Computed values

DFT (r2SCAN) run on ZnIr4Ca2As3 [P-4m2] finished: energy above the ground-state hull = 33 meV/atom, energy of cohesion = 4.93 eV/atom, electronic DOS g(E_F) = 0.46 per eV per atom, bare electronic specific heat coefficient γ = 10.9 mJ/(mol K²), mass density = 10.69 g/cm3, ΔE_f with SOC = -0.636 eV/atom
r2SCAN+rVV10 run on amorphous Sn65Ga35 oxide (remark: a learned potential made the glass) finished: S_vib(300 K) = 2.31 k_B per atom, zero-point vibrational energy = 69.9 meV/atom
r2SCAN+rVV10 run on ZnGdCsSe3 [Cmcm] finished: C_v(50 K) = 69.0 J/(mol K), C_v(100 K) = 115.2 J/(mol K), C_v(200 K) = 139.2 J/(mol K), C_v(298 K) = 144.6 J/(mol K), C_v(600 K) = 148.2 J/(mol K), C_v(1000 K) = 149.4 J/(mol K)
DFT (r2SCAN) run on Ni17Ca5Ge8 [Amm2] finished: energy above the ground-state hull = 0.0 meV/atom, energy of cohesion = 4.44 eV/atom, electronic DOS g(E_F) = 0.54 per eV per atom, bare electronic specific heat coefficient γ = 37.8 mJ/(mol K²), mass density = 6.64 g/cm3
PBEsol+DMFT run on ordered NbW0.5Mo0.5 [Cmm2] finished: γ = 3.198 mJ/(mol K²)
PBEsol+DMFT run on NiCuAl [Imma] finished: γ = 4.812 mJ/(mol K²)
r2SCAN, harmonic, at constant volume run on BaO3 [Aea2] finished: isochoric heat capacity at 298 K from r2SCAN harmonic lattice dynamics = 80.4 J/(mol K)
DFT (r2SCAN) run on MnNi2PtN [P4/mmm] finished: energy above the ground-state hull = 0.0 meV/atom, energy of cohesion = 4.91 eV/atom, electronic DOS g(E_F) = 0.60 per eV per atom, bare electronic specific heat coefficient γ = 7.05 mJ/(mol K²), mass density = 11.24 g/cm3, ΔE_f with SOC = -0.298 eV/atom
PBEsol+DMFT run on body-centered cubic vanadium metal(111) (V), 3.4-Å-thick slab finished: γ = 3.629 mJ/(mol K²)
DFT (r2SCAN) run on CuZn [Pnma] finished: energy above the ground-state hull = 9 meV/atom, energy of cohesion = 2.78 eV/atom, electronic DOS g(E_F) = 0.28 per eV per atom, bare electronic specific heat coefficient γ = 1.34 mJ/(mol K²), mass density = 8.60 g/cm3 [expt.: CuZn (zhanghengite, Pm-3m): density = 8.32 g/cm³ (calculated from X-ray cell)]
PBEsol+DMFT run on Pd2W [I4/mmm] finished: γ = 4.173 mJ/(mol K²)
PBEsol+DMFT run on IrRuHfSc [Imm2] finished: γ = 2.092 mJ/(mol K²)
PBEsol+DMFT run on In3Ni5 [Cmmm] finished: γ = 17.856 mJ/(mol K²)
DFT (r2SCAN) run on Ba3Sc2NbO9 [P-3m1] finished: energy above the ground-state hull = 32 meV/atom, energy of cohesion = 6.38 eV/atom, electronic DOS g(E_F) = 0.29 per eV per atom, bare electronic specific heat coefficient γ = 10.3 mJ/(mol K²), mass density = 5.76 g/cm3
DFT (r2SCAN) run on Zr2Cu2Zn [P4/mbm] finished: energy above the ground-state hull = 51 meV/atom, energy of cohesion = 4.32 eV/atom, electronic DOS g(E_F) = 0.83 per eV per atom, bare electronic specific heat coefficient γ = 9.75 mJ/(mol K²), mass density = 7.37 g/cm3
r2SCAN, harmonic, at constant volume run on Ti2Ge2N [P6_3/mmc] finished: isochoric heat capacity at 298 K from r2SCAN harmonic lattice dynamics = 106.0 J/(mol K)
DFT (r2SCAN) run on LaNiPt2 [R-3m] finished: energy above the ground-state hull = 34 meV/atom, energy of cohesion = 5.84 eV/atom, electronic DOS g(E_F) = 0.58 per eV per atom, bare electronic specific heat coefficient γ = 5.48 mJ/(mol K²), mass density = 13.55 g/cm3, ΔE_f with SOC = -0.839 eV/atom
r2SCAN+U run on orthorhombic LaFeO3 [Pnma] finished: vibrational entropy at 50 K = 7.0 J/(mol K), vibrational entropy at 100 K = 27.5 J/(mol K), vibrational entropy at 200 K = 72.0 J/(mol K), vibrational entropy at 298 K = 109.5 J/(mol K), vibrational entropy at 600 K = 187.0 J/(mol K), vibrational entropy at 1000 K = 249.0 J/(mol K)
DFT (r2SCAN) run on In3Ir2Y3 [P-62m] finished: energy above the ground-state hull = 48 meV/atom, energy of cohesion = 4.96 eV/atom, electronic DOS g(E_F) = 0.54 per eV per atom, bare electronic specific heat coefficient γ = 10.24 mJ/(mol K²), mass density = 9.03 g/cm3, ΔE_f with SOC = -0.728 eV/atom
PET-MAD, by thermodynamic integration run on ordered Sr0.75Ca0.25Bi3 [Im-3m] finished: melting temperature from a universal interatomic potential = 640 K, heat of fusion by a universal potential = 31.6 kJ/mol, volume change on melting (universal potential) = 8.8 %
PBEsol+DMFT run on AgCuPd2Ni2 [P-1] finished: γ = 78.48 mJ/(mol K²)
r2SCAN+U run on BiCu6O8 [Fm-3m] finished: energy above the ground-state hull = 64 meV/atom, electronic DOS g(E_F) = 0.05 per eV per atom, bare electronic specific heat coefficient γ = 1.6 mJ/(mol K²), mass density = 5.88 g/cm3, ΔE_f with SOC = -0.793 eV/atom
r2SCAN+U run on Ni3Mo2O11Te [C2/m] finished: C_v(50 K) = 42 J/(mol K), C_v(100 K) = 131 J/(mol K), C_v(200 K) = 255 J/(mol K), C_v(298 K) = 318 J/(mol K), C_v(600 K) = 388 J/(mol K), C_v(1000 K) = 410 J/(mol K)
DFT (r2SCAN) run on Pd3Ag4Au4 [Amm2] finished: energy above the ground-state hull = 75 meV/atom, energy of cohesion = 3.45 eV/atom, electronic DOS g(E_F) = 0.28 per eV per atom, bare electronic specific heat coefficient γ = 7.4 mJ/(mol K²), mass density = 13.23 g/cm3, ΔE_f with SOC = -0.044 eV/atom